{"formula": "tetragonal Ge4La2MnNi3", "sg": "P-4m2, No. 115", "xc": "HSE06", "magnetic moment [Bohr magnetons per atom]": 0.4}
{"formula": "monoclinic Ba4CaCu2F28V4", "sg": "C2, No. 5", "xc": "r²SCAN+U", "remark": "the magnetic order is undecided", "magnetic moment [Bohr magnetons per atom]": 0.1}
{"formula": "tetragonal MnPd9Ta2", "sg": "P4/mmm, No. 123", "xc": "r²SCAN+rVV10", "magnetic moment [Bohr magnetons per atom]": 0.4}
{"formula": "monoclinic MnO5Se", "sg": "C2/c, No. 15", "xc": "r²SCAN+U", "magnetic moment [Bohr magnetons per atom]": 0.0}
{"formula": "monoclinic C2F4O6S4", "sg": "P2_1/c, No. 14", "xc": "r²SCAN+rVV10", "magnetic moment [Bohr magnetons per atom]": 0.0}
{"formula": "monoclinic Al4C3NY", "sg": "C2/m, No. 12", "xc": "r2SCAN", "magnetic moment [Bohr magnetons per atom]": 0.0}
{"formula": "triclinic Al3GeMn", "sg": "P-1, No. 2", "xc": "r2SCAN", "magnetic moment [Bohr magnetons per atom]": 0.0}
{"formula": "Rb2BaCr3F12", "sg": "R-3m", "xc": "r²SCAN+U", "magnetic moment [Bohr magnetons per atom]": 0.6}
{"formula": "cubic Cu3O12Pt4Y", "sg": "Im-3, No. 204", "xc": "r²SCAN+U", "magnetic moment [Bohr magnetons per atom]": 0.1}
{"formula": "triclinic C30H16N9", "sg": "P-1, No. 2", "case": "pressurized to 1 GPa", "xc": "r2SCAN", "magnetic moment [Bohr magnetons per atom]": 0.0}
{"formula": "orthorhombic Ba6Ge2In", "sg": "Immm, No. 71", "xc": "r2SCAN", "magnetic moment [Bohr magnetons per atom]": 0.2}
{"formula": "monoclinic Cl7SV3", "sg": "Cm, No. 8", "xc": "r²SCAN+U+rVV10", "magnetic moment [Bohr magnetons per atom]": 0.0}
{"formula": "orthorhombic Nb3Ti", "sg": "Immm, No. 71", "xc": "r2SCAN", "magnetic moment [Bohr magnetons per atom]": 0.0}
{"formula": "cubic BaInO6SbSr", "sg": "F-43m, No. 216", "xc": "r2SCAN", "magnetic moment [Bohr magnetons per atom]": 0.0}
{"formula": "monoclinic O6SbTaTi", "sg": "Cc, No. 9", "xc": "r²SCAN+U", "magnetic moment [Bohr magnetons per atom]": 0.0}
{"formula": "Cd2FeSbO6", "sg": "R3", "xc": "r²SCAN+U", "magnetic moment [Bohr magnetons per atom]": 0.0}
{"formula": "cubic Ag6As12PdSi6Sn4", "sg": "I-43m, No. 217", "xc": "r2SCAN", "magnetic moment [Bohr magnetons per atom]": 0.0}
{"formula": "pyrophanite (MnO3Ti)", "xc": "AM05", "remark": "in its own antiferromagnetic order", "magnetic moment [Bohr magnetons per atom]": 0.0}
{"formula": "monoclinic CeF6Tl3", "sg": "P2_1/c, No. 14", "xc": "r²SCAN+U", "magnetic moment [Bohr magnetons per atom]": 0.1}